Within r2SCAN meta-GGA, monoclinic BaLi2I4 (space group No. 12) (remark: doubtful: two programs disagree under PBEsol) is found to have a unit-cell volume of 596.0 Å³ and a number of atoms in the cell of 14.
orthorhombic zinc silicon nitride was studied in DFT (PBE), where its cell volume (Z = 4) equals 169.1 Å³.
orthorhombic Rh3VZr2 (space group No. 71) was studied in DFT (PBEsol), where its cell volume V (Z = 2) equals 195.3 Å³.
Within BLYP, α-Zr (space group P63/mmc) is found to have a volume of the unit cell (2 atoms) of 48.34 Å³.
cubic Ru3Si (space group No. 225) was studied in r2SCAN+rVV10, where its unit cell volume equals 215.0 Å³ and its number of atoms in the cell equals 16.
Within DFT (PBEsol), Cs2CuAsCl6 (space group Fm-3m) is found to have a unit-cell volume (40 atoms) of 1004 Å³ and a volume per atom of 25.11 Å³.
Within r2SCAN meta-GGA, tetragonal HfTi3CN3 (space group No. 107) is found to have a unit cell volume (Z = 2) of 164.1 Å³.
ZrMnPt (space group P4/nmm) was studied in AM05 (remark: not the ground state), where its unit-cell volume equals 100.0 Å³ and its number of atoms in the cell equals 6.
tetragonal Ca2OSe (space group No. 129) was studied in r2SCAN+rVV10, where its volume of the conventional unit cell equals 163.0 Å³ and its number of atoms in the cell equals 8.
Within r2SCAN+D3(BJ), monoclinic Nb2HfTe6 (space group No. 12) is found to have a volume of the conventional unit cell (18 atoms) of 498.9 Å³.
Within DFT (PBEsol), trigonal Al3Ru2 (space group No. 164) is found to have a unit cell volume of 76.20 Å³ and a number of formula units Z of 1.
rhombohedral ScAsO3 (space group No. 160) was studied in r2SCAN meta-GGA, where its cell volume V (hexagonal axes) equals 218.0 Å³ and its number of atoms in the cell equals 15.